formula, symmetry, functional, result
MgLaGe2, P4/mmm, HSE06, bulk modulus 63 GPa
(0 0 1)-oriented TcAs₄ surface, C2/c, r²SCAN, work function 5.09 eV